Within HSE06 hybrid DFT, As₂Zn in P2₁/c is found to have a HSE06 lattice thermal conductivity in the a direction at 300 K from the phonon BTE of 9.42 W m-1 K-1, a κL along b at 300 K (BTE, HSE06) of 9.47 W m-1 K-1, a κL along c at 300 K (HSE06, phonon BTE) of 11.99 W m-1 K-1, a phonon MFP at 50% of cumulative κL at 300 K from the HSE06 Boltzmann transport equation of 226.0 nm, an average lattice thermal conductivity without isotope scattering at 300 K from the Boltzmann transport equation using HSE06 of 10.36 W m-1 K-1 and a relative contribution of four-phonon processes to the scattering of heat-carrying modes at 300 K, from the Boltzmann transport equation with HSE06 of 6.5 %. AgO in P21/c was studied in HSE06 hybrid DFT, where its HSE06 lattice thermal conductivity in the a direction at 300 K from the phonon BTE equals 10.40 W m-1 K-1, its κL along b at 300 K (BTE, HSE06) equals 6.66 W m-1 K-1, its κL along c at 300 K (HSE06, phonon BTE) equals 12.03 W m-1 K-1, its phonon MFP at 50% of cumulative κL at 300 K from the HSE06 Boltzmann transport equation equals 21.1 nm, its average lattice thermal conductivity without isotope scattering at 300 K from the Boltzmann transport equation using HSE06 equals 9.51 W m-1 K-1 and its relative contribution of four-phonon processes to the scattering of heat-carrying modes at 300 K, from the Boltzmann transport equation with HSE06 equals 16.8 %.